DFT results

| crystal | space group | functional | result |
|---|---|---|---|
| wurtzite CdS | - | SCAN | conventional cell volume 100.5 Å³; number of atoms in the cell 4 |
| Pd3Mg | I4/mmm, tetragonal | r2SCAN-L | conventional cell volume 124.3 Å³; number of formula units Z 2 |
| BaPdLiIn | R3m, rhombohedral | DFT-r2SCAN | conventional cell volume (hexagonal axes, Z = 3) 331.9 Å³; volume per atom 27.66 Å³ |
| NaGaCr4S8 | F-43m, cubic | DFT-r2SCAN | conventional cell volume 1057 Å³; number of formula units Z 4 |
| In3GaSe4 | Cm | r2SCAN+D3(BJ) | conventional cell volume 451.8 Å³; number of formula units Z 2; volume per atom 28.24 Å³ |
| BaHgO2 | R-3m | SevenNet-l3i5 (machine-learned potential) | conventional cell volume (hexagonal axes) 302.5 Å³; number of formula units Z 3 |
| PdPtS2 | Pmmm, orthorhombic | DFT-r2SCAN | conventional cell volume 75.12 Å³; number of atoms in the cell 4 |
| Ni2InSbO6 | R3, rhombohedral | r2SCAN+rVV10 | conventional cell volume (hexagonal axes) 327.9 Å³; number of formula units Z 3 |
| W2Ru3Ir3 | P-6m2 | PET-OMat-S (machine-learned potential) | conventional cell volume 115.9 Å³; number of atoms in the cell 8 |
| Ca2Pd2Ge | Fdd2 | DFT-PBEsol | conventional cell volume 838.8 Å³; number of formula units Z 8; volume per atom 20.97 Å³ |
| Ti4TeS3 | P-6m2, hexagonal | SevenNet-0 (machine-learned potential) | conventional cell volume 130.7 Å³; number of formula units Z 1; volume per atom 16.34 Å³ |
| rosiaite-type CaSb2O6 | - | CHGNet 0.3.0 (machine-learned potential) | conventional cell volume (Z = 1) 124.5 Å³ |
| CsNaOs2O8 | P-3m1, trigonal | DFT-r2SCAN | conventional cell volume 254.9 Å³; number of formula units Z 1 |
| CeCo2P2 | I4/mmm, tetragonal | SevenNet-0 (machine-learned potential) | conventional cell volume (Z = 2) 143.8 Å³ |
| WTe4Cl6 | C2/c, monoclinic | r2SCAN+rVV10 | conventional cell volume (88 atoms) 2621 Å³; volume per atom 29.78 Å³ |
| PtPd2Ga | P4/mmm, tetragonal | DFT-r2SCAN | conventional cell volume 58.96 Å³; number of formula units Z 1; volume per atom 14.74 Å³ |
| IrWSe5 | P-1, triclinic | r2SCAN+rVV10 | conventional cell volume 1205 Å³; number of atoms in the cell 56 |
| Hf2TiMoN4 | P2/m, monoclinic | DFT-PBEsol | conventional cell volume (8 atoms) 84.09 Å³ |
| MnFe | P4/nmm, tetragonal | DFT-PBEsol | conventional cell volume (4 atoms) 42.82 Å³; volume per atom 10.70 Å³ |
| KScSiO4 | P6_3, hexagonal | SCAN | conventional cell volume 231.9 Å³; number of formula units Z 2 |
| Ba4Fe5O11 | P1, triclinic | r2SCAN+U | conventional cell volume 318.2 Å³; number of atoms in the cell 20; volume per atom 15.91 Å³ |
| Ni3Ag2Bi | P-6m2, hexagonal | DFT-HSE06 | conventional cell volume 101.0 Å³; number of formula units Z 1 |
| KZn2Ta2F15 | R-3c, rhombohedral | DFT-r2SCAN | conventional cell volume (hexagonal axes, Z = 6) 1813 Å³ |
| KScS2 | P6_3/mmc, hexagonal | DFT (LDA) | conventional cell volume (Z = 2) 171.0 Å³ |
| Nb3VB4 | Pc | PET-OMat-S (machine-learned potential) | conventional cell volume (16 atoms) 176.4 Å³; volume per atom 11.02 Å³ |
| Ag2MnCl4 | I-4, tetragonal | PET-OMat-S (machine-learned potential) | conventional cell volume 402.7 Å³; number of atoms in the cell 14 |
| AlBN2 | Pmn2_1, orthorhombic | LAK | conventional cell volume 64.86 Å³; number of formula units Z 2 |
| Al5P3As2 | Cm, monoclinic | PET-OMat-S (machine-learned potential) | conventional cell volume (20 atoms) 437.7 Å³; volume per atom 21.88 Å³ |
| Na2CaPbBr6 | R3 | DFT-HSE06 | conventional cell volume (hexagonal axes) 986.7 Å³; number of atoms in the cell 30 |
| Zn2AlGa3O8 | R-3m, rhombohedral | DFT-r2SCAN | conventional cell volume (hexagonal axes) 423.8 Å³; number of formula units Z 3 |
| Mg2InSn3 | P4/mmm, tetragonal | DFT-r2SCAN | conventional cell volume 149.2 Å³; number of formula units Z 1 |
| Ta4SnC2P | P-6m2, hexagonal | LAK | conventional cell volume (Z = 1) 119.9 Å³ |